Simulation summary

- Mg6Pd7Al16 (Fm-3m): r²SCAN EFG tensor eigenvalue V_zz for Mg 0.93 ×10²¹ V/m², η_Q(Mg) 0.00, size of the Mg NMR quadrupolar coupling C_Q 4.48 MHz, maximum magnesium nuclear quadrupole resonance (NQR) frequency 1.34 MHz
- 2H epsilon-GaSe, I atom occupying a Se lattice site, Wyckoff position 2g (0, 0, 0.35): r²SCAN+rVV10 with HSE06 band edges E_ZPL (hole capture, initial charge 0) 1.27 eV, E_rel (h⁺ capture at q = 0) 0.71 eV, mean phonon energy E_ph for capture of a hole by the 0 charge state 15 meV, lower-bound Huang-Rhys factor for capture of a hole by the defect with charge 0 47.5, classical barrier ΔE_b for non-radiative hole capture in the 0 charge state 0.11 eV, vertical emission energy for radiative hole capture by the 0 state 0.56 eV